hexagonal P4 Ru6 Sc1 (P-6m2) | r²SCAN | ε″ (interband, 0.5 eV): 28 | ε″ (interband, 0.75 eV): 36 | ε″ (interband, 1 eV): 36 | ε″ (interband, 1.25 eV): 29 | ε″ (interband, 1.5 eV): 32 | ε″ (interband, 2 eV): 24
trigonal La3 P2 S1 (P-3m1) | r²SCAN+rVV10 | ε″ (interband, 0.5 eV): 2.6 | ε″ (interband, 0.75 eV): 0.58 | ε″ (interband, 1 eV): 0.23 | ε″ (interband, 1.25 eV): 0.13 | ε″ (interband, 1.5 eV): 0.09 | ε″ (interband, 2 eV): 2.9
tetragonal In1 Ir4 Ti3 (P4/mmm) | r²SCAN | ε″ (interband, 3 eV): 26 | ε″ (interband, 5 eV): 12
tetragonal Rh9 Sc2 Ta1 (P4/mmm) | r²SCAN | ε″ (interband, 0.5 eV): 55 | ε″ (interband, 0.75 eV): 43 | ε″ (interband, 1 eV): 66 | ε″ (interband, 1.25 eV): 64 | ε″ (interband, 1.5 eV): 44 | ε″ (interband, 2 eV): 23